tetragonal NbP (001) on monoclinic NbSb2 (20-1) by r2SCAN+rVV10 → shortest distance across the interface 2.65 Å